Calculated properties

Within r2SCAN+rVV10, P42/mnm RuO2(100) on Fm-3m Cu(110) is found to have a W_sep of 1.89 J/m^2, a d_min (film–substrate) of 1.92 Å and a contact potential across the interface of 1.24 eV. rhombohedral Al₂Sn₃F₁₂ in R3c was studied in HSE06, on the structure from r2SCAN, where its ε∞ (HSE06) equals 2.58. orthorhombic YCuAu in Cmcm was studied in DFT (r2SCAN), where its average Y Bader charge equals 1.75 e, its average Cu Bader charge equals -0.76 e and its average Au Bader charge equals -0.99 e. Within hybrid DFT (HSE06), Ca3BiO3Cl3 in Pnma is found to have a theoretical minimum vertical gap between the valence and conduction bands of 5.36 eV, a theoretical band gap in the presence of spin-orbit coupling of 5.11 eV and a theoretical Eg^dir (with SOC) of 5.13 eV. Within mBEEF, trigonal SrSiVSbO₈ in P3 is found to have a ΔEf of -2.42 eV/atom. SrAg2Se2 in I4/mmm was studied in DFT (r2SCAN), where its rigidity modulus equals 18.2 GPa, its Young's modulus (Y) equals 49.2 GPa, its Poisson's ratio (μ) equals 0.36, its density equals 6.49 g/cm³, its bulk modulus −V(∂P/∂V) equals 56.5 GPa and its AU equals 2.2. Within r2SCAN+rVV10, NaBa3TaS6 in R-3c is found to have an average phonon frequency of the Na atoms of 159 1/cm, an average phonon frequency of the Ba atoms of 89 1/cm, an average phonon frequency of the Ta atoms of 111 1/cm and an average phonon frequency of the S atoms of 217 1/cm. Ga3PAs2 in P3m1 was studied in DFT (r2SCAN), where its cell length a equals 3.955 Å, its lattice constant c equals 9.693 Å, its density equals 4.931 g/cm³ and its average nearest-neighbour interatomic distance equals 2.405 Å. tetragonal WMoAl₂(1 1 0) in P4mm (film thickness 6.8 Å) was studied in mBEEF, where its vacuum work function equals 4.61 eV. Within DFT (r2SCAN), wurtzite MgSe in P63mc (-2.4% biaxial strain in the (10-10) plane) (remark: without LO-TO splitting) is found to have a highest-frequency Γ mode without LO–TO splitting of 305 1/cm. tetragonal Co₄Rh in I4/m (under biaxial strain of -1% in the (001) plane) was studied in SevenNet-l3i5 (machine-learned potential) (remark: without LO-TO splitting), where its highest-frequency Γ mode without LO–TO splitting equals 276 1/cm. monoclinic Mn₂(SO₄)(OH)₂ in C2/c was studied in r2SCAN+U, where its ΔEf equals -1.71 eV/atom. A Ga atom occupying a Si lattice site in a sheet of silicon(IV) sulfide (x_Ga = 11.1%) was studied in r2SCAN+rVV10, where its vacuum work function equals 6.59 eV. Within r2SCAN+U, BiVO(PO4) in P-1 is found to have a Néel temperature of 4.1 K, a magnetic transition temperature from mean-field theory (MFT) of 28 K, a Weiss temperature of -28 K, a magnon bandwidth W of 3.0 meV, a maximum magnon velocity of 1.5 km/s and a lowest magnon propagation speed of 0.50 km/s. orthorhombic BaZn₄Ga₂ in Cmmm was studied in DFT (r2SCAN), where its interband ε2 at 0.5 eV equals 39, its interband ε2 at 0.75 eV equals 38, its interband ε2 at 1 eV equals 33, its interband ε2 at 1.25 eV equals 25, its interband ε2 at 1.5 eV equals 25 and its interband ε2 at 2 eV equals 32. Within r2SCAN+U, orthorhombic Sr₂UO₄ in Pbam is found to have a convex hull distance ΔE_hull of 0.0 meV per atom and a density of 6.88 g/cm³. SrScS2F in P4/mmm was studied in r2SCAN shifted to the HSE06 gap, where its static refractive index n(0) equals 2.24, its ε_inf equals 5.00, its RI at 589 nm equals 2.38, its zero-frequency electronic birefringence Δn(0) equals 0.354, its birefringence (λ = 589 nm) equals 0.475 and its direct absorption onset at α = 1 μm⁻¹ equals 2.81 eV. Within DFT (r2SCAN), tetragonal SrNiGaGe₂ in I-4m2 is found to have a g(EF) of 0.31 per eV per atom. A random alloy of TiTe1.485S0.515 in P-3m1 was studied in r2SCAN+rVV10, where its ΔEf equals -1.00 eV/atom. Within r2SCAN+SOC, hexagonal BaCuSb in P6₃/mmc (remark: The undoped crystal's own electrons and holes change the coefficient by 10 μV/K or more up to 10²⁰ per cm³ at 300 K, up to 10²⁰ at 600 K and up to 10²⁰ at 900 K, and the second set's often at heavier doping and lower temperature too. Those values, of which some even have their sign reversed, hang on the overlap, and on giving electrons and holes the same relaxation time. r2SCAN can close a real gap. HSE06 gives these bands no gap) is found to have an undoped electrical conductivity over relaxation time at room temperature of 11 ×10¹⁸ per Ω m s, an undoped electrical conductivity over relaxation time at 600 K of 14 ×10¹⁸ per Ω m s and an undoped electrical conductivity over relaxation time at 900 K of 18 ×10¹⁸ per Ω m s. Within DFT-LDA, cubic Sn₆SiO₈ in F-43m is found to have a lowest Γ-point phonon frequency excluding acoustic modes (imaginary reported as negative) of -43.18 1/cm. Within hybrid DFT (HSE06), Mn4HgSeTe4 in I-4 (on the lattice of Cd4HgSeTe4) is found to have a maximum atom-resolved spin moment of 4.672 Bohr magnetons. triclinic Sr₄Nb₃O₁₀(PO₄) in P1 was studied in r2SCAN+SOC, where its spin-splitting energy ΔE (VB) equals 0.00 meV, its conduction-band spin splitting equals 3 meV and its conduction-band spin-splitting constant α equals 0.08 eV Å. Within hybrid DFT (HSE06), orthorhombic Fr₂NaAlP₂ in Ibam is found to have a theoretical minimum vertical gap between the valence and conduction bands of 2.14 eV, a theoretical band gap in the presence of spin-orbit coupling of 1.91 eV and a theoretical Eg^dir (with SOC) of 2.08 eV. Within DFT (r2SCAN), trigonal ZrTi₂Pt₃Si₃ in P3m1 (under biaxial strain of -2% in the (0001) plane) is found to have an average volume per atom of 17.1 A^3/atom. Within r2SCAN+rVV10, C5H12O4 in I-4 is found to have a theoretical minimum vertical gap between the valence and conduction bands of 5.72 eV. BaLa2ScO5 in Immm was studied in DFT (r2SCAN), where its reflectance at a wavelength of 450 nm equals 11 %, its reflectance at a wavelength of 550 nm equals 11 %, its reflectance at a wavelength of 633 nm equals 17 % and its reflectance at a wavelength of 650 nm equals 18 %. Within DFT (r2SCAN), orthorhombic Sc₂HfCu₄Si₄ in Immm is found to have a DOS at EF with SOC of 0.26 per eV per atom and a cohesion energy calculated with SO coupling of 5.00 eV/atom. Within r2SCAN+rVV10, triclinic NH₄(C₂HO₄)(C₂H₂O₄)·2H₂O in P-1 is found to have a number of electrons in occupied 2p states per N atom of 4.2 and a centre of gravity of the occupied N 2p states with respect to the top of the valence band of -6.50 eV. Within DFT (r2SCAN), monoclinic Sc₂TiCo₂ in C2/c is found to have a number of electrons in occupied 3d states per Sc atom of 1.8, an EF-referenced center of mass of the occupied Sc 3d partial DOS of -1.84 eV, a number of electrons in occupied 3d states per Ti atom of 3.0, an EF-referenced center of mass of the occupied Ti 3d partial DOS of -1.78 eV, a number of electrons in occupied 3d states per Co atom of 8.0 and an EF-referenced center of mass of the occupied Co 3d partial DOS of -1.96 eV. tetragonal NiAg₃ in P4/mmm was studied in hybrid DFT (HSE06), where its theoretical Eg equals 0.00 eV. trigonal MnCm₆Si₂S₁₄ in P3 was studied in DFT (r2SCAN), where its absolute value of the spin moment μS at the Mn site (SOC included) equals 4.25 Bohr magnetons and its magnitude of the Cm spin magnetic moment with spin-orbit coupling equals 6.54 Bohr magnetons.